La3IrAl3Ge2 (space group P-62m); r2SCAN; product of resistivity and electron mean free path along the least favourable axis 50.7 ×10⁻¹⁶ Ω m²
Ba$_6$Pt$_2$P (space group C2/m, monoclinic); r2SCAN+rVV10; product of resistivity and electron mean free path along the least favourable axis 86.5 ×10⁻¹⁶ Ω m²
Pd$_8$Ge (space group I4/mmm, tetragonal); r2SCAN; product of resistivity and electron mean free path along the least favourable axis 8.66 ×10⁻¹⁶ Ω m²
ZrTi2Co2 (space group Cmc21); r2SCAN; product of resistivity and electron mean free path along the least favourable axis 26.9 ×10⁻¹⁶ Ω m²
Y$_2$Pd$_4$InSi$_3$ (space group P$\bar{4}$m2, tetragonal); r2SCAN; product of resistivity and electron mean free path along the least favourable axis 15.1 ×10⁻¹⁶ Ω m²
Nb4GaB2P (space group P-6m2); r2SCAN; product of resistivity and electron mean free path along the least favourable axis 47.1 ×10⁻¹⁶ Ω m²
YMg$_2$Pt (space group Cmcm, orthorhombic); r2SCAN; product of resistivity and electron mean free path along the least favourable axis 27.4 ×10⁻¹⁶ Ω m²
Mg4AuZn (space group I422); r2SCAN; product of resistivity and electron mean free path along the least favourable axis 12.6 ×10⁻¹⁶ Ω m²